First-principles data

Ca3Zn8Sn3 (Immm)
functional: r2SCAN meta-GGA
mean Bader charge on calcium atoms: 1.37 e
mean Bader charge on zinc atoms: -0.33 e
mean Bader charge on tin atoms: -0.50 e

Ti4GeSiN2 (P-6m2)
functional: r2SCAN meta-GGA
mean Bader charge on titanium atoms: 1.49 e
mean Bader charge on germanium atoms: -1.07 e
mean Bader charge on silicon atoms: -1.13 e
mean Bader charge on nitrogen atoms: -1.87 e

Ba₂CeYO₅ (#36)
functional: r2SCAN+U
mean Bader charge on barium atoms: 1.51 e
mean Bader charge on cerium atoms: 1.98 e
mean Bader charge on yttrium atoms: 2.17 e
mean Bader charge on oxygen atoms: -1.43 e

Sc₃ZrRu₄ (#166)
functional: r2SCAN meta-GGA
mean Bader charge on scandium atoms: 1.50 e
mean Bader charge on zirconium atoms: 1.48 e
mean Bader charge on ruthenium atoms: -1.49 e

Mg₂AlTi₃S₈ (#166)
functional: r2SCAN meta-GGA
mean Bader charge on magnesium atoms: 1.68 e
mean Bader charge on aluminum atoms: 2.35 e
mean Bader charge on titanium atoms: 1.75 e
mean Bader charge on sulfur atoms: -1.37 e

CePuBr5 (P21/m)
functional: r2SCAN+rVV10
mean Bader charge on cerium atoms: 1.81 e
mean Bader charge on plutonium atoms: 1.66 e
mean Bader charge on bromine atoms: -0.69 e

NaCd₂InTe₄ (#121)
functional: r2SCAN+rVV10
mean Bader charge on sodium atoms: 0.82 e
mean Bader charge on cadmium atoms: 0.62 e
mean Bader charge on indium atoms: 0.86 e
mean Bader charge on tellurium atoms: -0.73 e

WGe₂ (#62)
functional: r2SCAN meta-GGA
mean Bader charge on tungsten atoms: 0.46 e
mean Bader charge on germanium atoms: -0.23 e

Mg₆Pt₅Au (#65)
functional: r2SCAN meta-GGA
mean Bader charge on magnesium atoms: 1.62 e
mean Bader charge on platinum atoms: -1.67 e
mean Bader charge on gold atoms: -1.36 e

Ho4OsBr4 (C2/c)
functional: r2SCAN+rVV10
mean Bader charge on holmium atoms: 1.53 e
mean Bader charge on osmium atoms: -2.98 e
mean Bader charge on bromine atoms: -0.79 e

Pt₃Cd (#65)
functional: r2SCAN meta-GGA
mean Bader charge on platinum atoms: -0.23 e
mean Bader charge on cadmium atoms: 0.70 e

CsBeF₃ (#62)
functional: r2SCAN meta-GGA
mean Bader charge on cesium atoms: 0.94 e
mean Bader charge on beryllium atoms: 1.78 e
mean Bader charge on fluorine atoms: -0.91 e